DFT results

Within r2SCAN+rVV10, GaCr4Te8 (F-43m) is found to have a tellurium 5s band centre (filled states only, Fermi level at zero) of -11.12 eV, a Te 5p electron count per atom (filled states) of 4.4 and a tellurium 5p band centre (filled states only, Fermi level at zero) of -2.68 eV.